Computed values

Sn2O3 (C2/m)
functional: HSE06
calculated E_gap: 2.02 eV

Sc2Pt2O7 (Fd-3m), holes in the valence band
functional: r2SCAN + spin-orbit coupling
thermoelectric power (TEP) at 600 K with doping of 1e+18 per cubic centimetre: 811 μV/K
thermoelectric power (TEP) at 600 K with doping of 1e+19 per cubic centimetre: 613 μV/K
thermoelectric power (TEP) at 600 K with doping of 1e+20 per cubic centimetre: 414 μV/K
thermoelectric power (TEP) at 600 K with doping of 1e+21 per cubic centimetre: 216 μV/K

C substituting for Si at the C49-TiSi2(131)/Si(111) interface, 2D concentration of 1.3×10¹⁴ atoms per cm²
functional: r2SCAN
remark: another sort of site lies lower; an idealized interface; this method failed its lab check
segregation energy relative to bulk silicon: -0.51 eV
difference in dopant formation energy, interface minus bulk C49-TiSi2: -1.01 eV
partition energy, bulk C49-TiSi2 minus bulk Si: 0.50 eV
change in electron barrier height upon doping: -0.03 eV

PuYCs2S4 (P2/m)
functional: r2SCAN+rVV10
electric field gradient V_zz at Y: 2.65 ×10²¹ V/m²
Y quadrupolar asymmetry parameter η_Q: 0.05

Al3Y3La3LiSe14 (P3), (20-21) facet
functional: r2SCAN+rVV10
specific surface energy: 0.72 J m-2

Ga2Ni4YLa2 (C2/m)
functional: r2SCAN
⟨V_Bader⟩(La): 22.6 Å³
⟨V_Bader⟩(Y): 17.0 Å³
⟨V_Bader⟩(Ni): 17.6 Å³
⟨V_Bader⟩(Ga): 18.8 Å³

Ge5Si10C (P3m1)
functional: GFN1-xTB (tight binding)
calculated E_gap: 0.00 eV

2H-MoS2 (P63/mmc), Na on Mo's site
functional: r2SCAN+rVV10 with HSE06 band edges
remark: further charges may be stable
unpaired-spin count for q = 0: 1
unpaired-spin count for q = -3: 0.00

β-Al1.25Ga0.75O3/β-Al0.5Ga1.5O3 on β-Al0.5Ga1.5O3(001)
functional: a dielectric-dependent hybrid + spin-orbit coupling
conduction-band offset (β-Al0.5Ga1.5O3 minus β-Al1.25Ga0.75O3): -0.762 eV
calculated bandgap of β-Al1.25Ga0.75O3: 6.495 eV
calculated bandgap of β-Al0.5Ga1.5O3: 5.547 eV

Ga3Ti2 (Fdd2)
functional: r2SCAN
plasma frequency: 3.18 eV
rms Fermi velocity ⟨v_F²⟩^(1/2): 3.50 ×10⁵ m/s
figure of merit ρ_0λ: 18.1 ×10⁻¹⁶ Ω m²
minimum unscreened plasma frequency: 2.59 eV
maximum plasma frequency: 3.82 eV
ρλ product along the best axis: 13.1 ×10⁻¹⁶ Ω m²

Sr2ScNbO6 (Fm-3m)
functional: MACE-MPA-0 (machine-learned potential)
polycrystalline longitudinal sound velocity: 7.256 km/s
aggregate shear-wave velocity V_S: 4.174 km/s
Θ_D (elastic): 576.0 K

Mg3AgCl8 (C2/m)
functional: r2SCAN+rVV10
heat of formation: -1.80 eV per atom